La2Pd4Sn3Bi in #115 by DFT-r2SCAN => partial DOS of Bi 6p states at E_F per eV and Bi atom 0.32
BaBi3 in #12 by r²SCAN+rVV10 => partial DOS of Ba 5d states at E_F per eV and Ba atom 0.14, partial DOS of Bi 6s states at E_F per eV and Bi atom 0.020, partial DOS of Bi 6p states at E_F per eV and Bi atom 0.21
Ni4Zn9 in #217 by DFT-r2SCAN => partial DOS of Ni 3d states at E_F per eV and Ni atom 1.03, partial DOS of Zn 3d states at E_F per eV and Zn atom 0.009
Y6Pd5Sn in #65 by DFT-r2SCAN => partial DOS of Y 4d states at E_F per eV and Y atom 0.70, partial DOS of Pd 4d states at E_F per eV and Pd atom 0.20, partial DOS of Sn 5s states at E_F per eV and Sn atom 0.035, partial DOS of Sn 5p states at E_F per eV and Sn atom 0.56